First-principles data

* SrCaI4 (No. 10): r2SCAN+rVV10 effective mass of electrons in the layer plane 0.56 m0, electron DOS mass mde 0.90 m0, CB effective density of states at 300 K 2.1e+19 cm⁻³, E_CB2 − E_CB1 0.14 eV, hole effective mass 0.91 m0, effective hole mass in the layer plane 1.9 m0
* SrTe2F10 (No. 15): r2SCAN+rVV10 effective mass of electrons in the layer plane 1.1 m0, electron DOS mass mde 2.0 m0, CB effective density of states at 300 K 6.9e+19 cm⁻³, E_CB2 − E_CB1 0.24 eV, hole effective mass 2.8 m0, effective hole mass in the layer plane 3.1 m0
* YPTeSe3 (No. 2): r2SCAN+rVV10 effective mass of electrons in the layer plane 0.80 m0, electron DOS mass mde 1.3 m0, CB effective density of states at 300 K 3.9e+19 cm⁻³, E_CB2 − E_CB1 0.46 eV, hole effective mass 0.58 m0, effective hole mass in the layer plane 0.44 m0
* AuGeF6 (No. 2): r2SCAN+rVV10 effective mass of electrons in the layer plane 30 m0, electron DOS mass mde 24 m0, CB effective density of states at 300 K 2.9e+21 cm⁻³, spacing of the two lowest conduction bands in the spin channel of the CBM 1.57 eV, valence-band density-of-states effective mass 29 m0, effective density of states in the valence band at 300 K 3.9e+21 cm⁻³
* aluminum oxychloride (AlOCl) (No. 29): r2SCAN+rVV10 effective mass of electrons in the layer plane 0.46 m0, electron DOS mass mde 0.50 m0, CB effective density of states at 300 K 8.8e+18 cm⁻³, E_CB2 − E_CB1 2.65 eV, hole effective mass 2.4 m0, effective hole mass in the layer plane 1.8 m0
* FeNF2 (C2/m): r2SCAN+U+rVV10 effective mass of electrons in the layer plane 9.0 m0, electron DOS mass mde 13 m0, CB effective density of states at 300 K 1.2e+21 cm⁻³, spacing of the two lowest conduction bands in the spin channel of the CBM 0.00 eV, separation between the spin-up and spin-down conduction band minima 0.07 eV, hole effective mass 17 m0
* SbPS (No. 1): r2SCAN+rVV10 effective mass of electrons in the layer plane 0.50 m0, electron DOS mass mde 0.81 m0, CB effective density of states at 300 K 1.8e+19 cm⁻³, E_CB2 − E_CB1 0.29 eV, hole effective mass 0.47 m0, effective hole mass in the layer plane 0.39 m0
* N2TeS2 (C2/m): r2SCAN+rVV10 effective mass of electrons in the layer plane 0.17 m0, electron DOS mass mde 0.73 m0, CB effective density of states at 300 K 1.6e+19 cm⁻³, E_CB2 − E_CB1 0.86 eV, hole effective mass 1.1 m0, effective hole mass in the layer plane 0.70 m0